Within r²SCAN+rVV10, NaNpTeSe (R3m) is found to have a cohesion energy of 4.34 eV atom⁻¹, a ρ of 6.55 g/cc and a formation energy with SOC of -1.470 eV atom⁻¹. Within r²SCAN, LaCu₂F₈ (C2) is found to have a cohesion energy of 4.38 eV atom⁻¹ and a ρ of 4.85 g/cc. Within r²SCAN+rVV10, LaSbTe (Pnma) is found to have a cohesion energy of 4.65 eV atom⁻¹, a ρ of 6.84 g/cc and a formation energy with SOC of -1.467 eV atom⁻¹. BaSr₄Ca (P4/mmm) was studied in r²SCAN, where its cohesion energy equals 1.86 eV atom⁻¹ and its ρ equals 2.65 g/cc.